| Formula | Symmetry | Functional | DOS effective mass md* of the conduction band [m_0] | Conduction-band effective DOS at 300 K [cm⁻³] | Energy difference between the first and second conduction bands [eV] | Effective mass of holes [m_0] | Hole DOS mass mdh [m_0] | Effective DOS Nv (T = 300 K) [cm⁻³] |
|---|---|---|---|---|---|---|---|---|
| K4PaNb3O12 | Im-3m | r2SCAN | 2.6 | 1e+20 | 0.00 | 3.4 | 11 | 9.3e+20 |